Calculations on Dy2TeS2 (Immm) with DFT (r2SCAN) yield a formation energy per atom of -2.17 eV atom⁻¹.

Calculations on Lu2S3 (lutetium sulfide) (Pnma) with hybrid DFT (HSE06) yield a formation energy per atom of -2.19 eV atom⁻¹.